Crystal  Space group  Method  Magnetic moment [μB per formula unit]
CdInAlS$_{4}$  I$\bar{4}$, #82  r2SCAN+rVV10  0.00
chalcopyrite ZnSiP2  I-42d  LAK  0.00
ZnAlON  Pna2$_{1}$, #33  r2SCAN  0.00
TlAg$_{4}$CuSe$_{3}$  Aem2, #39  r2SCAN  0.00